Simulation summary

orthorhombic nickel monoboride in Pnma by PBEsol+DMFT → maximum long-time d-shell magnetic moment in the paramagnetic phase 0.049 μ_B, largest unscreened (instantaneous) d-shell local moment 1.056 μ_B, mass enhancement factor 1.188
IrSbBr6 in C2, 193Ir Mössbauer spectrum by r2SCAN+rVV10 → Ir Mössbauer isomer shift with respect to iridium metal -1.98 mm/s
Ba5Ho8Mn4O21 in I4/m by r2SCAN+U → mean force-constant self-term for Ba 97 N/m, mean force-constant self-term for Ho 245 N/m, mean force-constant self-term for Mn 199 N/m, mean force-constant self-term for O 142 N/m
Cu2B2S3Se in Pc by r²SCAN → volume 14.7 Å3/atom
orthorhombic Pt4Ca3As4 in Pmmm by r²SCAN → real part of the dielectric function at 633 nm -0.51, imaginary dielectric function ε2(633 nm) 12
rhombohedral Pb4SSe2Te in R3m, P = 2 GPa by HSE06 → lowest Γ-point phonon frequency excluding acoustic modes (imaginary reported as negative) 36.70 cm⁻¹
tetragonal SnAg4Sr2Ge3 in P-4m2 by r²SCAN → PDOS(EF) of strontium 4d orbitals per eV per atom of Sr 0.33, PDOS(EF) of silver 4d orbitals per eV per atom of Ag 0.092, PDOS(EF) of tin 5s orbitals per eV per atom of Sn 0.071, PDOS(EF) of tin 5p orbitals per eV per atom of Sn 0.42, PDOS(EF) of germanium 4s orbitals per eV per atom of Ge 0.045, PDOS(EF) of germanium 4p orbitals per eV per atom of Ge 0.62
Ba2Nb5O9(001) (P4/mmm)/RbTmS2(0001) (R-3m) by r2SCAN+rVV10 (remark: this method failed a lab check: work of separation) → ideal work of separation (W_sep) 0.39 J/m2
orthorhombic Ga3CuHf4 in Pmm2 by r²SCAN → mean Hf Bader volume 16.0 Å³, mean Cu Bader volume 19.2 Å³, mean Ga Bader volume 20.7 Å³
orthorhombic Nb3N2 in Immm, temperature: 100 by Boltzmann equation in the hybrid HSE06 → mode-averaged relative phonon linewidth ⟨Γ/ω⟩ (HSE06 + BTE, 100 K) 0.09 %, relative coherence contribution to the lattice thermal conductivity at 100 K (BTE, HSE06) 0.02 %
rhombohedral Ca2SCl2 in R-3m by r2SCAN+rVV10 → mh (∥ ab) 1.2 mₑ
rhombohedral ScLa3O6 in R-3, (01-12) surface, terminated by O (out of LaO2), with LaO (out of LaO2) and La beneath, from the bulk band edges by HSE06 → surface electron affinity χ 0.63 eV
NaBiTi2O6 in Imm2 by MACE-MPA-0 (machine-learned potential) → volume 11.8 Å3/atom
orthorhombic CoTiP in Pnma by r²SCAN → dω/dP of the highest-frequency phonon 3.5 cm-1/GPa, Grueneisen coefficient of the highest-lying vibrational mode 1.81, minimum of −∂ln ωi/∂ln V over modes with ωi ≥ 50 cm-1 1.43, K0 225 GPa
orthorhombic CrRb2I2Cl2 in Cmce by HSE06 → calculated VBM–CBM gap 2.89 eV
orthorhombic Ca4Cs4AsPSb2 in Aem2, P = 1.5 GPa by PBEsol → volume 36.0 Å3/atom